Calculated properties

Crystal, Symmetry, Method, Result
zinc-blende MnSe, F-43m, DFT-HSE06, unit-cell volume 206.1 Å³; number of atoms in the cell 8
monoclinic KBF2(OH)2, #15, r²SCAN+rVV10, unit cell volume (Z = 4) 350.1 Å³; volume per atom 10.94 Å³
triclinic V2ZnSi3, #2, DFT-r2SCAN, unit-cell volume 618.2 Å³; number of atoms in the cell 48
hexagonal Pd7B3, #186, DFT-PBEsol, cell volume (20 atoms) 240.6 Å³; volume per atom 12.03 Å³